* Ra3Mn2O8 (R-3m, #166): HSE06 computed band gap 3.50 eV
* TiPd3Zn (C2/c): r2SCAN shear modulus 52.2 GPa, Young's modulus 142 GPa, Poisson ratio 0.36, density 9.80 g/cm³, hydrostatic bulk modulus 172 GPa, universal anisotropy index 2.1
* SrIn2Se4 (I422, #97): WC (remark: without LO-TO splitting) highest zone-center phonon 240 cm-1
* Al2CS (I-42d, #122), V_C: r2SCAN with HSE06 band edges (remark: further charges may be stable) zero phonon line (hole capture at charge +1) 1.64 eV, relaxation energy (hole capture at charge +1) 0.61 eV, mean phonon energy (hole capture at charge +1) 41 meV, lower bound on the Huang Rhys factor (hole capture at charge +1) 15.0, classical barrier to nonradiative capture (hole capture at charge +1) 0.43 eV, emission peak if radiative (hole capture at charge +1) 1.03 eV